Computed values

Task: estimate the HSE06+D3 result for tin tetrachloride (SnCl4) (space group I-42m, no. 121).
Answer: volume of the unit cell (10 atoms) 344.0 Å³

Task: estimate the BLYP result for KTl2AlF6 (space group Fm-3m, no. 225).
Answer: volume of the unit cell (40 atoms) 711.7 Å³